First-principles data

compound	symmetry	system	theory	result
InAlN2	R-3m	-	PBEsol on HSE06 bands with spin–orbit coupling	electron mobility (directional average, 300 K) 1098 cm²/Vs; μ_e,ab (300 K) 1029 cm²/Vs; electron mobility along the c axis at 300 K 1234 cm²/Vs; average electron mobility μ_e parallel to the strain plane at 300 K 1029 cm²/Vs; μ_e at 300 K (⊥ strained plane) 1234 cm²/Vs; 300 K hole mobility μ_p, avg. over crystal directions 74.40 cm²/Vs
Au1 Cs1	Pm-3m	-0.5% equibiaxial strain in (001)	PBEsol on HSE06 bands with spin–orbit coupling	electron mobility (directional average, 300 K) 172.1 cm²/Vs; average electron mobility μ_e parallel to the strain plane at 300 K 167.6 cm²/Vs; μ_e at 300 K (⊥ strained plane) 181.2 cm²/Vs; 300 K hole mobility μ_p, avg. over crystal directions 409.6 cm²/Vs; mean mobility of holes parallel to the strained plane at 300 K 411.7 cm²/Vs; p-type carrier mobility at 300 K, perpendicular to the plane of applied strain 405.6 cm²/Vs